Simulation summary

DFT (r2SCAN) gives AlO8RbTe2 [C2/m, No. 12] a theoretical density of 4.25 g/cm³, an E_hull (compound itself excluded from the hull) of 151 meV per atom and an energy of cohesion of 4.16 eV/atom.
DFT-PBE gives Hf3TiNi2 [Fmm2] a theoretical density of 11.22 g/cm³, an energy of cohesion of 5.98 eV/atom and an electronic density of states at the Fermi level N(E_F) of 1.02 per eV per atom.